Calculated properties

Within MACE-MPA-0 (machine-learned potential), Nb15In (Pm-3m) is found to have a volume of 18.4 A^3/atom.